Calculated properties

Compound, Space group, Theory, Result
SeSr6Te5, C2/m, r2SCAN+rVV10, energy above the convex hull 11 meV atom⁻¹; cohesive energy per atom 4.33 eV atom⁻¹; ρ 4.79 g/cm3; spin-orbit-corrected formation energy per atom -2.080 eV atom⁻¹
AcBaN4Tc, P21/m, r2SCAN, energy above the convex hull 0.0 meV atom⁻¹; cohesive energy per atom 5.38 eV atom⁻¹; ρ 6.38 g/cm3; spin-orbit-corrected formation energy per atom -0.955 eV atom⁻¹
BaO6RuTe, P312, r2SCAN, energy above the convex hull 0.0 meV atom⁻¹; cohesive energy per atom 4.78 eV atom⁻¹; ρ 5.53 g/cm3; spin-orbit-corrected formation energy per atom -1.702 eV atom⁻¹
Ba6GeP2, C2/m, r2SCAN+rVV10, energy above the convex hull 109 meV atom⁻¹; cohesive energy per atom 3.54 eV atom⁻¹; ρ 3.78 g/cm3
AlBa2GeP, P21/m, r2SCAN+rVV10, energy above the convex hull 50 meV atom⁻¹; cohesive energy per atom 4.03 eV atom⁻¹; ρ 4.16 g/cm3
Zn2NBr, Pna21, r2SCAN, energy above the convex hull 0.0 meV atom⁻¹; cohesive energy per atom 2.78 eV atom⁻¹; ρ 5.17 g/cm3
Na4NpS8Y3, R-3m, r2SCAN, energy above the convex hull 3 meV atom⁻¹; cohesive energy per atom 4.88 eV atom⁻¹; ρ 3.84 g/cm3; spin-orbit-corrected formation energy per atom -2.058 eV atom⁻¹
Cu2GaGdO7Sr2, Ima2, r2SCAN+U, energy above the convex hull 0.0 meV atom⁻¹; ρ 6.26 g/cm3
BaBiF5, Pbcm, r2SCAN, energy above the convex hull 49 meV atom⁻¹; cohesive energy per atom 4.52 eV atom⁻¹; ρ 5.86 g/cm3; spin-orbit-corrected formation energy per atom -3.203 eV atom⁻¹
BaMn2O(PO4)2, C2, r2SCAN+U, energy above the convex hull 30 meV atom⁻¹; ρ 4.03 g/cm3
CsGeKSe3, C2/m, r2SCAN+rVV10, energy above the convex hull 1 meV atom⁻¹; cohesive energy per atom 3.35 eV atom⁻¹; ρ 3.94 g/cm3
Al2Gd6GeS14, P3, r2SCAN, energy above the convex hull 0.0 meV atom⁻¹; cohesive energy per atom 5.21 eV atom⁻¹; ρ 5.09 g/cm3